Compound  Space group  System  Functional  Remark  Result
ordered Mg0.2Zn0.8Se  I-4  (210) facet  r2SCAN  -  surface ionization energy 6.07 eV
TiTaCu2  P2/m  -  PBEsol  -  lowest zone-centre optic mode frequency (negative when imaginary) 65.59 cm-1
Ba3PtS2  Immm  -  r2SCAN+rVV10 and r2SCAN  -  Frohlich constant for electrons 2.08; binding energy of the electron polaron 53 meV; polaron mass for electrons 1.1 mₑ; mean LO phonon frequency ωLO 25 meV
Sc5Cu4Ga  P4/mmm  -  r2SCAN  metallic, and in good metals electrons carry most of the heat  bulk modulus divided by modulus of rigidity 2.11; longitudinal sound velocity 5.40 km/s; vt 2.91 km/s; average elastic wave velocity vm 3.25 km/s; Debye temperature (ΘD) 374 K; minimum lattice thermal conductivity 0.93 W m-1 K-1
B20 RuGe  P213  electrons  HSE06 + SOC  -  (S²σ/τ)_max at room temperature 41 ×10¹⁰ W/(m K² s); (S²σ/τ)_max at T = 600 K 65 ×10¹⁰ W/(m K² s); (S²σ/τ)_max at T = 900 K 74 ×10¹⁰ W/(m K² s)
CeFeSi-type GdTiGe  -  -  r2SCAN  -  K0 87 GPa
spinel ZnRh2O4  -  (111) facet  r2SCAN  may be polar  specific surface energy 1.82 J m-2
fcc Y  Fm-3m  -  r2SCAN  -  4d-projected local density of states at the Fermi level per eV per yttrium atom 1.45
RuCuSn  P4/nmm  -  vdW-DF-cx  -  D(E) averaged from about 0.2 eV below to about 0.2 eV above EF 0.831 states/eV per atom
Ag2HgSnTe3S  Cm  holes  r2SCAN + SOC  The undoped crystal's own electrons and holes change the coefficient by 10 μV/K or more up to 10¹⁸ per cm³ at 300 K, up to 10¹⁹ at 600 K and up to 10²⁰ at 900 K, and the second set's often at heavier doping and lower temperature too. Those values, of which some even have their sign reversed, hang on the gap, and on giving electrons and holes the same relaxation time. r2SCAN usually makes a gap too narrow. HSE06 gives these bands a gap of 0.43 eV  S at carrier concentration 1e+18 cm⁻³ and T = 300 K 292 uV/K; S at carrier concentration 1e+19 cm⁻³ and T = 300 K 206 uV/K; S at carrier concentration 1e+20 cm⁻³ and T = 300 K 108 uV/K; S at carrier concentration 1e+21 cm⁻³ and T = 300 K 61 uV/K
Hf6AlSn2  P-62m  -  r2SCAN  -  CIELAB lightness 79; colour parameter a* -1; b* 12; chroma C* 12
LiRhO2  Fd-3m  -  PBEsol+DMFT  -  computed energy band gap 2.31 eV